DFT results

Within DFT-PBE, BeCd2ZnSe4 in Pm is found to have a volume of the conventional unit cell (Z = 1) of 198.8 Å³ and a volume per atom of 24.85 Å³. Ag in Fm-3m was studied in PET-OMat-S (machine-learned potential), where its volume of the conventional unit cell equals 71.45 Å³, its number of atoms in the cell equals 4 and its volume per atom equals 17.86 Å³. Within DFT-r2SCAN, AgInF4 in I41/a is found to have a volume of the conventional unit cell (Z = 4) of 325.2 Å³. Within PBE+D3(BJ), ZrSnS3Se in P3m1 is found to have a volume of the conventional unit cell of 137.7 Å³, a number of atoms in the cell of 6 and a volume per atom of 22.95 Å³.